DFT results

Crystal, Space group, Functional, Result
nickel aluminum oxide Ni3Al2O6, "Pnnm, orthorhombic", PBE+U, unit cell volume (22 atoms) 240.7 Å³; volume per atom 10.94 Å³
Ta3NbP4, P3m1, DFT (PBE), unit cell volume 155.9 Å³; number of formula units Z 1; volume per atom 19.49 Å³
rubidium telluride Rb2Te3, "Pnma, orthorhombic", r²SCAN+rVV10, conventional cell volume 799.2 Å³; number of formula units Z 4; volume per atom 39.96 Å³
Ga2NP, "P-6m2, hexagonal", DFT (LDA), unit cell volume (4 atoms) 75.66 Å³
CsRbSrSn2S4, "Cm, monoclinic", DFT (LDA), unit cell volume 516.2 Å³; number of atoms in the cell 18; volume per atom 28.68 Å³
GaAlBAs3, "P6_3mc, hexagonal", PBE+D3(BJ), cell volume V (Z = 2) 214.0 Å³
lead tungsten fluoride PbWF6, "Fm-3m, cubic", DFT (r2SCAN), unit cell volume (32 atoms) 690.6 Å³
KBa(CO3)F, "P-6m2, hexagonal", r²SCAN+rVV10, cell volume V 128.6 Å³; number of atoms in the cell 7; volume per atom 18.37 Å³
YCr3Ga2 intermetallic, "P6/mmm, hexagonal", DFT (PBE), conventional cell volume 304.6 Å³; number of atoms in the cell 18
zincblende MgSe, -, PET-OMAD-S (machine-learned potential), cell volume V (8 atoms) 209.2 Å³; volume per atom 26.15 Å³
Ge3Si, "P-4m2, tetragonal", DFT (PBEsol), cell volume 87.96 Å³; number of formula units Z 1; volume per atom 21.99 Å³
Zr2TiBi intermetallic, "Cmcm, orthorhombic", DFT (PBEsol), conventional cell volume 348.0 Å³; number of atoms in the cell 16